r2SCAN+rVV10 run on CsBaF3 (R3c, rhombohedral) finished: conventional cell volume (hexagonal axes) = 724.8 Å³, number of atoms in the cell = 30
DFT-LDA run on Mg2Cu (P4/mmm, tetragonal) finished: conventional cell volume = 56.13 Å³, number of formula units Z = 1
PET-OMat-S (machine-learned potential) run on Hf3Au (P4/mmm) finished: conventional cell volume (4 atoms) = 83.46 Å³
GFN1-xTB (tight binding) run on Co3PdSi4 (R3, rhombohedral) finished: conventional cell volume (hexagonal axes, Z = 3) = 294.8 Å³